First-principles data

Compound & Space group & Theory & Result \\
\hline
IrTe$_{2}$Y$_{3}$ & #12 & r²SCAN & cell volume 671.0 Å³; number of atoms in the cell 24; volume per atom 27.96 Å³ \\
BiMo$_{4}$N$_{12}$Y$_{3}$ & #5 & r²SCAN & unit cell volume 603.9 Å³; number of formula units Z 2; volume per atom 15.10 Å³ \\
GaNbTi$_{2}$ & #225 & r²SCAN & unit-cell volume (16 atoms) 261.1 Å³; volume per atom 16.32 Å³ \\
CoLaPtScZn$_{4}$ & #38 & HSE & unit cell volume (16 atoms) 292.3 Å³ \\